{"formula": "Tm3CuSiS7", "sg": "P63", "xc": "r²SCAN", "m_e* (DOS) [m0]": 1.2, "N_C (300 K) [cm^-3]": 3.5e+19, "energy difference between the first and second conduction bands [eV]": 0.49, "hole effective mass [m0]": 1.3, "m_h* (DOS) [m0]": 2.1, "effective valence band density of states (300 K) [cm^-3]": 7.8e+19}
{"formula": "Th2S3", "sg": "Pnma", "measured": "formation enthalpy -262 kcal/mol, or -2.272 eV/atom (298 K)", "xc": "LAK", "enthalpy of formation [eV/atom]": -2.23}
{"formula": "tetragonal TlInSe2", "measured": "band gap 1.1 eV", "xc": "HSE06", "calculated bandgap energy [eV]": 1.11}
{"formula": "RhVS3", "sg": "P2/m", "xc": "r²SCAN+rVV10", "enthalpy of formation [eV/atom]": -0.89}
{"formula": "C9H14O6", "sg": "P21", "xc": "r²SCAN+SOC", "spin splitting ΔE_VB [meV]": 0.00, "conduction-band spin splitting Δ_c [meV]": 0.00}
{"formula": "Sr2PdAu3Bi4", "sg": "P-4m2", "xc": "r²SCAN+rVV10", "ħω_p (intraband, unscreened) [eV]": 3.49, "lowest of the three principal unscreened plasma energies [eV]": 2.35, "lowest plasmon energy [eV]": 11.32, "absorptance averaged over the solar spectrum in the opaque limit [%]": 45, "visible light transmission (VLT) through a 10 nm film [%]": 28, "bandwidth of hyperbolic dispersion [eV]": 0.00}
{"formula": "TlZnCrCl6", "sg": "P312", "xc": "r²SCAN+U+rVV10", "atomic volume [A^3/atom]": 26.2}
{"formula": "Na2CdF4", "sg": "Pbam", "xc": "HSE06", "calculated direct gap E_g^dir [eV]": 6.19, "calculated E_g (with SOC) [eV]": 6.09}